DFT results

Cs2MnP4O12 in P2_1/c | hybrid DFT (HSE06) | largest absolute integrated magnetization in any Mn atomic sphere: 4.33 μ_B
potassium lanthanum hexacyanoferrate(II) (KLaFe(CN)6) in P-31c, (10-11) face, a half-occupied layer of FeN2 termination above K | DFT (r2SCAN) | surface energy per unit area: 0.72 J/m2
film of orthorhombic ZrSi(001) on monoclinic HgCdO2(100) | r²SCAN+rVV10 | shortest interatomic distance across the interface: 1.69 Å | interface dipole potential step ΔV: -0.91 eV
C4H6CoO6 in P2_1/c | r²SCAN+U+rVV10 | shear modulus μ: 15.6 GPa | elastic modulus (E): 33.9 GPa | lateral contraction ratio ν: 0.09 | crystal density: 2.35 g cm⁻³ | bulk modulus −V(∂P/∂V): 10.0 GPa | universal anisotropy factor AU: 4.5
CsRbLi2S2 in P4mm | vdW-DF-cx | calculated minimum direct band gap: 3.019 eV
CsUBr5 in C2/c | r²SCAN+U shifted to the HSE06 gap | photon energy at which the direct absorption coefficient reaches 1 μm⁻¹: 3.75 eV | calculated energy difference ΔE (absorption onset minus band gap): 0.57 eV | photon energy at which the direct absorption coefficient reaches 10 μm⁻¹: 4.05 eV | direct absorption coefficient at 589 nm: 0.00 per μm | ideal solar cell efficiency η (thickness L = 0.5 μm, direct absorption): 0.6 %
C2/m CuAl(001) on Pnma CaZrO3(001), fit 2 | r²SCAN+rVV10 with HSE06 band edges (remark: this method failed a lab check: a barrier's change between two metals on one substrate) | electron barrier height: 1.31 eV | hole barrier height: 4.32 eV
Hf2VTe4 in C2/m | r²SCAN+rVV10 | stiffness coefficient c46: 10.9 GPa
EuRu4B4 in I4_1/acd | DFT (r2SCAN) | B quadrupolar coupling constant CQ (absolute value): 0.378 MHz | highest zero-field quadrupole resonance frequency of the B nuclei: 0.207 MHz
Co4Pt in Immm | DFT (PBEsol) | lowest optical-branch frequency at the BZ center (negative for an imaginary mode): 104.7 1/cm
BiGaO3 in P2_1/c | hybrid DFT (HSE06) | lattice parameter a: 7.267 Å | b-axis length: 5.218 Å | lattice constant c: 8.822 Å
Zr3PdPt2InAl2 in Amm2 | DFT (r2SCAN) | stiffness coefficient c11: 186 GPa | stiffness coefficient c12: 134 GPa | stiffness coefficient c13: 123 GPa | stiffness coefficient c22: 244 GPa | stiffness coefficient c23: 94.4 GPa | stiffness coefficient c33: 256 GPa